First-principles data

* La4RhIn (C2/c), (001) surface, 8.4 Å film: HSE DOS within ~0.2 eV of EF 0.951 states/eV per atom
* trigonal NiAuAgIn2 (P3m1, No. 156), (11-20) surface plane, thickness t = 6.6 Å: r²SCAN DOS within ~0.2 eV of EF 0.601 states/eV per atom
* tetragonal Pt4AgPdPb2 (I4/mmm, No. 139): DFT-LDA DOS within ~0.2 eV of EF 0.476 states/eV per atom
* rhombohedral Hf2CrMn3 (R-3m, No. 166), under uniaxial strain of +1.5% in the [1-100] direction, other dimensions fixed: r²SCAN (remark: doubtful) DOS within ~0.2 eV of EF 0.647 states/eV per atom, spin polarization around the Fermi energy 0.83 %, largest single-site spin moment (m_max) 2.841 Bohr magnetons, E_strained − E_unstrained 2.498 meV/atom, uniaxial stress (+ tensile, − compressive) 3.146 GPa
* Fe2Co3Ge (P-3m1), -3% uniaxial strain along [0001], other dimensions held: rev-vdW-DF2 DOS within ~0.2 eV of EF 0.942 states/eV per atom, spin polarization around the Fermi energy -60.41 %, largest single-site spin moment (m_max) 2.716 Bohr magnetons
* hexagonal VWRuC (P-6m2, No. 187): HSE DOS within ~0.2 eV of EF 0.425 states/eV per atom
* rhombohedral V2CS (R-3m, No. 166), (11-20) surface plane, thickness t = 9.1 Å: HSE DOS within ~0.2 eV of EF 0.410 states/eV per atom
* TaPt3 (Pm-3m), +2% biaxial strain in the (110) plane: HSE DOS within ~0.2 eV of EF 0.882 states/eV per atom, average Fermi velocity 3.396 10⁵ m/s
* tetragonal CaIr2Pb7 (I4/mmm, No. 139): MS-PBEl DOS within ~0.2 eV of EF 0.524 states/eV per atom
* monoclinic Se (C2/m, No. 12), under 1 GPa pressure: HSE06+D3(BJ) (remark: doubtful: it relaxed to a cell whose proportions differ from the given one's by over 8%) DOS within ~0.2 eV of EF 0.410 states/eV per atom, average Fermi velocity 8.617 10⁵ m/s
* cubic TiIr7 (Fm-3m, No. 225), -1% (001) biaxial strain: HSE DOS within ~0.2 eV of EF 0.670 states/eV per atom, E_strained − E_unstrained 5.913 meV/atom, average of the two in-plane principal stresses (tension taken as positive) -7.009 GPa
* hexagonal GaTe, under uniaxial strain of +1.2% in the [1-100] direction: rVV10 DOS within ~0.2 eV of EF 0.028 states/eV per atom, E_strained − E_unstrained 0.813 meV/atom, uniaxial stress (+ tensile, − compressive) 0.687 GPa
* cubic AlLa (Pm-3m, No. 221): GGA-PBEsol DOS within ~0.2 eV of EF 0.451 states/eV per atom, average Fermi velocity 4.079 10⁵ m/s, Drude plasma energy ħω_p averaged over directions 3.096 eV, (ρλ)_avg over directions 32.78 10⁻¹⁶ Ω m²
* tetragonal FeCo2AlC (P4/mmm, No. 123), +1% (100) biaxial strain: DFT-LDA DOS within ~0.2 eV of EF 0.945 states/eV per atom, spin polarization around the Fermi energy -20.44 %, largest single-site spin moment (m_max) 0.297 Bohr magnetons
* PtIn2 (I4/mcm): HSEsol+SOC DOS within ~0.2 eV of EF 0.337 states/eV per atom
* trigonal TaVN (P31m, No. 157): r²SCAN DOS within ~0.2 eV of EF 0.396 states/eV per atom
* tetragonal Ti5Mo4Cu (P4/mmm, No. 123): DFT-LDA DOS within ~0.2 eV of EF 1.317 states/eV per atom
* rhombohedral Nb2Fe3Mo (R-3m, No. 166): HISS DOS within ~0.2 eV of EF 0.871 states/eV per atom
* trigonal BaMoBiO6 (P312, No. 149): r²SCAN DOS within ~0.2 eV of EF 0.287 states/eV per atom
* trigonal Fe5Pb (P-3m1, No. 164), FM: WC DOS within ~0.2 eV of EF 0.690 states/eV per atom, spin polarization around the Fermi energy -19.18 %, largest single-site spin moment (m_max) 2.420 Bohr magnetons
* tetragonal Sc4ZrCd5 (P4/mmm, No. 123): PBEsol+SOC DOS within ~0.2 eV of EF 1.079 states/eV per atom
* CaGe (Cmcm), +3% biaxial strain in the (001) plane: GGA-PBEsol DOS within ~0.2 eV of EF 0.471 states/eV per atom, E_strained − E_unstrained 13.70 meV/atom, average of the two in-plane principal stresses (tension taken as positive) 2.882 GPa
* tetragonal TiMnSb (P4/nmm, No. 129): LAK DOS within ~0.2 eV of EF 0.413 states/eV per atom
* tetragonal Ir5CuAl4 (P4/mmm, No. 123), (110) surface plane, thickness t = 6.3 Å: DFT-LDA DOS within ~0.2 eV of EF 0.794 states/eV per atom
* tetragonal Sc3Rh2Pt (P4/mmm, No. 123): HISS (remark: doubtful: the k-mesh, or the interpolation on it, may be too coarse) DOS within ~0.2 eV of EF 0.273 states/eV per atom
* orthorhombic UTcC2 (Pnma, No. 62), (001) surface plane, thickness t = 16.4 Å: HSE DOS within ~0.2 eV of EF 0.635 states/eV per atom
* triclinic ScO2 (P-1, No. 2), under uniaxial strain of +3% in the [001] direction: HSE DOS within ~0.2 eV of EF 0.131 states/eV per atom, E_strained − E_unstrained 3.006 meV/atom, uniaxial stress (+ tensile, − compressive) 2.581 GPa
* rhombohedral NbSn2S3Se3 (R3, No. 146), under 6 GPa pressure: optB88-vdW (remark: doubtful: the average over energy may be far from the value at the Fermi level itself, and can even change the other way) DOS within ~0.2 eV of EF 0.241 states/eV per atom
* TiZn7 (Fm-3m): rMS-RPBEl DOS within ~0.2 eV of EF 0.617 states/eV per atom
* CrPdP (P-62m), spins up-up-down: r²SCAN DOS within ~0.2 eV of EF 0.559 states/eV per atom, spin polarization around the Fermi energy -9.01 %, largest single-site spin moment (m_max) 3.219 Bohr magnetons, E − E(FM start) 213.4 meV per Cr atom
* hexagonal Nb2Ti3N5 (P-6m2, No. 187), with the lattice vectors of Nb2Mo3N5: GGA-PBEsol DOS within ~0.2 eV of EF 0.625 states/eV per atom, spin polarization around the Fermi energy -2.12 %, largest single-site spin moment (m_max) 0.377 Bohr magnetons
* LaPd2Ga (R-3m): HISS DOS within ~0.2 eV of EF 0.424 states/eV per atom, average Fermi velocity 6.874 10⁵ m/s